Computed values

| compound | space group | case | theory | result |
|---|---|---|---|---|
| HfSe2 (hafnium diselenide) | - | ultrathin sheet, two monolayers in the same orientation, selenium above hafnium | PET-OMat-S+D3(BJ) (machine-learned potential) | binding energy per unit area between the two layers 0.361 J m-2 |
| cubic As1 K2 Rb1 | Fm-3m | temperature: 600, doping: 21 | a relaxation time of 10 fs in r2SCAN | maximum n-type power factor at 600 K (τ = 10 fs) 4.6 μW/(cm K²); peak thermoelectric power factor (PF) for holes at 600 K with a constant relaxation time of 10 fs 71.7 μW/(cm K²) |